At the DFT (r2SCAN) level, triclinic Al2Fe3Si3 [P-1, No. 2] shows an energy above hull of 0.0 meV/atom, a cohesive energy of 4.69 eV/atom and a density of 5.31 g/cm³.